r²SCAN+rVV10 run on OsVTe3 in P21/m, No. 11 finished: cell volume V (10 atoms) = 255.9 Å³
optB88-vdW run on Ba2TiOS3 in Immm, No. 71 finished: cell volume V = 319.5 Å³, number of atoms in the cell = 14
PW91 run on tetragonal MoGe2 finished: cell volume V (6 atoms) = 93.18 Å³
SevenNet-0 (machine-learned potential) run on CdMgPt2Al in I-4m2, No. 119 finished: cell volume V = 191.6 Å³, number of atoms in the cell = 10, volume per atom = 19.16 Å³
DFT-r2SCAN run on LiCo(CO3)2 in R-3, No. 148 finished: cell volume V (hexagonal axes) = 255.3 Å³, number of atoms in the cell = 30
DFT-PBEsol run on Sc3TiPt4 in Im-3m, No. 229 finished: cell volume V (Z = 2) = 269.0 Å³
MACE-MPA-0 (machine-learned potential) run on Fe7Al2 in P-3m1, No. 164 finished: cell volume V (Z = 1) = 108.5 Å³, volume per atom = 12.06 Å³
PET-OMat-S (machine-learned potential) run on Na2FeO3 in Cmc21 finished: cell volume V (Z = 4) = 353.1 Å³, volume per atom = 14.71 Å³
PBE+U run on K2TaNbO6 in R3m finished: cell volume V (hexagonal axes) = 395.3 Å³, number of atoms in the cell = 30, volume per atom = 13.18 Å³
DFT-r2SCAN run on KTh2V3O12 in I41/a finished: cell volume V = 959.8 Å³, number of formula units Z = 4
DFT-r2SCAN run on PbHfS3 in R3c, No. 161 finished: cell volume V (hexagonal axes) = 714.6 Å³, number of atoms in the cell = 30
PET-MAD-S 1.6 (machine-learned potential) run on Cs2InGaSe4 in C2 finished: cell volume V (16 atoms) = 582.3 Å³
DFT-HSE06 run on hambergite (Be2(BO3)(OH)) finished: cell volume V (Z = 8) = 529.9 Å³
DFT-r2SCAN run on MnZrGeN3 in P1, No. 1 finished: cell volume V (Z = 12) = 856.8 Å³, volume per atom = 11.90 Å³
DFT-r2SCAN run on Cd2HgSTe2 in Imm2 finished: cell volume V = 382.4 Å³, number of atoms in the cell = 12
DFT-r2SCAN run on Rb2KIrO6 in C2/m, No. 12 finished: cell volume V (Z = 2) = 345.4 Å³
DFT-r2SCAN run on Sr4As2ClBr in P2/m, No. 10 finished: cell volume V (8 atoms) = 258.5 Å³, volume per atom = 32.31 Å³
DFT-r2SCAN run on Ni2InO4 in Fd-3m finished: cell volume V = 612.1 Å³, number of formula units Z = 8
PET-OMat-S (machine-learned potential) run on LaScPtFeZn4 in Amm2 finished: cell volume V (Z = 2) = 295.8 Å³
DFT-PBEsol run on In4SiGe3O14 in P1, No. 1 finished: cell volume V = 277.5 Å³, number of formula units Z = 1
PET-OMat-S (machine-learned potential) run on ScBi2FeO6 in R3, No. 146 finished: cell volume V (hexagonal axes) = 403.9 Å³, number of formula units Z = 3
PET-OMAD-S (machine-learned potential) run on BaTe in P63/mmc, No. 194 finished: cell volume V (4 atoms) = 167.0 Å³
rev-vdW-DF2 run on RbSc(SeO3)2 in P63mc, No. 186 finished: cell volume V = 331.0 Å³, number of atoms in the cell = 20
rVV10 run on Mo3TiS5Se3 in P3m1, No. 156 finished: cell volume V = 235.5 Å³, number of formula units Z = 1, volume per atom = 19.63 Å³